DFT results

Ca3Sn2O7 (space group Cmcm), electrons by HSE06 with spin–orbit coupling -> Seebeck coefficient at 600 K (doping 1e+18 per cm³) -473 μV/K, Seebeck coefficient at 600 K (doping 1e+19 per cm³) -278 μV/K, Seebeck coefficient at 600 K (doping 1e+20 per cm³) -110 μV/K
Ba$_{3}$Te$_{2}$S (space group P-3m1, #164), p-type carriers by HSE06 with spin–orbit coupling -> Seebeck coefficient at 600 K (doping 1e+18 per cm³) 535 μV/K, Seebeck coefficient at 600 K (doping 1e+19 per cm³) 340 μV/K, Seebeck coefficient at 600 K (doping 1e+20 per cm³) 172 μV/K, Seebeck coefficient at 600 K (doping 1e+21 per cm³) 79 μV/K
Rb$_{3}$PdF$_{5}$ (space group P4/mbm, #127), n-type conduction by HSE06 with spin–orbit coupling (remark: The electrons are so heavy that they may hop rather than move in bands, which the calculation assumes) -> Seebeck coefficient at 600 K (doping 1e+18 per cm³) -801 μV/K, Seebeck coefficient at 600 K (doping 1e+19 per cm³) -603 μV/K, Seebeck coefficient at 600 K (doping 1e+20 per cm³) -404 μV/K, Seebeck coefficient at 600 K (doping 1e+21 per cm³) -198 μV/K
Hf2ZrPt4Sb4 (space group I-42m), electrons by HSE06 with spin–orbit coupling -> Seebeck coefficient at 600 K (doping 1e+18 per cm³) -622 μV/K, Seebeck coefficient at 600 K (doping 1e+19 per cm³) -428 μV/K, Seebeck coefficient at 600 K (doping 1e+20 per cm³) -257 μV/K, Seebeck coefficient at 600 K (doping 1e+21 per cm³) -122 μV/K
sulvanite Cu$_{3}$NbTe$_{4}$, p-type carriers by HSE06 with spin–orbit coupling -> Seebeck coefficient at 600 K (doping 1e+18 per cm³) 546 μV/K, Seebeck coefficient at 600 K (doping 1e+19 per cm³) 350 μV/K, Seebeck coefficient at 600 K (doping 1e+20 per cm³) 172 μV/K, Seebeck coefficient at 600 K (doping 1e+21 per cm³) 67 μV/K
Rh2O3(II)-type indium(III) oxide, p-type carriers by HSE06 with spin–orbit coupling -> Seebeck coefficient at 600 K (doping 1e+18 per cm³) 889 μV/K, Seebeck coefficient at 600 K (doping 1e+19 per cm³) 691 μV/K, Seebeck coefficient at 600 K (doping 1e+20 per cm³) 493 μV/K, Seebeck coefficient at 600 K (doping 1e+21 per cm³) 295 μV/K
LiGaAs$_{2}$O$_{7}$ (space group C2, #5), n-type conduction by HSE06 with spin–orbit coupling -> Seebeck coefficient at 600 K (doping 1e+18 per cm³) -462 μV/K, Seebeck coefficient at 600 K (doping 1e+19 per cm³) -268 μV/K, Seebeck coefficient at 600 K (doping 1e+20 per cm³) -102 μV/K
CaBiSbO$_{6}$ (space group P-31c, #163), n-type conduction by HSE06 with spin–orbit coupling -> Seebeck coefficient at 600 K (doping 1e+18 per cm³) -487 μV/K, Seebeck coefficient at 600 K (doping 1e+19 per cm³) -292 μV/K, Seebeck coefficient at 600 K (doping 1e+20 per cm³) -123 μV/K
MgSiAsP (space group Cc, #9), p-type carriers by r2SCAN with spin–orbit coupling -> Seebeck coefficient at 600 K (doping 1e+18 per cm³) 629 μV/K, Seebeck coefficient at 600 K (doping 1e+19 per cm³) 436 μV/K, Seebeck coefficient at 600 K (doping 1e+20 per cm³) 272 μV/K, Seebeck coefficient at 600 K (doping 1e+21 per cm³) 139 μV/K
Hg$_{2}$CdZnS$_{4}$ (space group I-42m, #121), n-type conduction by r2SCAN with spin–orbit coupling (remark: The undoped crystal's own electrons and holes change the coefficient by 10 μV/K or more up to 10¹⁸ per cm³ at 900 K, and the second set's often at heavier doping and lower temperature too. Those values hang on the gap, and on giving electrons and holes the same relaxation time. r2SCAN usually makes a gap too narrow. HSE06 gives these bands a gap of 1.38 eV) -> Seebeck coefficient at 600 K (doping 1e+18 per cm³) -297 μV/K, Seebeck coefficient at 600 K (doping 1e+19 per cm³) -129 μV/K, Seebeck coefficient at 600 K (doping 1e+20 per cm³) -44 μV/K
Bi$_{2}$TeI (space group R-3m, #166), n-type conduction by r2SCAN with spin–orbit coupling (remark: The undoped crystal's own electrons and holes change the coefficient by 10 μV/K or more up to 10²⁰ per cm³ at 300 K, up to 10²⁰ at 600 K and up to 10²⁰ at 900 K, and the second set's often at heavier doping and lower temperature too. Those values hang on the overlap, and on giving electrons and holes the same relaxation time. r2SCAN can close a real gap. HSE06 gives these bands no gap) -> Seebeck coefficient at 600 K (doping 1e+18 per cm³) -5 μV/K, Seebeck coefficient at 600 K (doping 1e+19 per cm³) -7 μV/K, Seebeck coefficient at 600 K (doping 1e+20 per cm³) -27 μV/K, Seebeck coefficient at 600 K (doping 1e+21 per cm³) -27 μV/K
C$_{16}$H$_{6}$O$_{8}$Pb$_{2}$ (space group C2/m, #12), n-type conduction by r2SCAN with spin–orbit coupling -> Seebeck coefficient at 600 K (doping 1e+18 per cm³) -640 μV/K, Seebeck coefficient at 600 K (doping 1e+19 per cm³) -442 μV/K, Seebeck coefficient at 600 K (doping 1e+20 per cm³) -248 μV/K, Seebeck coefficient at 600 K (doping 1e+21 per cm³) -89 μV/K